Calculated properties

According to OFR2, ordered SrZn₂Ge₀.₅Si₁.₅ [P4̄m2] has a volume of 19.0 Å³ per atom.
According to DFT-PBEsol, Zn₃Ag [Cmmm] has a volume of 14.6 Å³ per atom.
According to DFT-r2SCAN, a random substitutional alloy of Pd₀.₇₅Al₀.₂₅F₃ [R3̄c] has a volume of 12.2 Å³ per atom.
At the DFT-r2SCAN level, Y4NSe2S [P2/m] shows a volume of 20.9 Å³ per atom.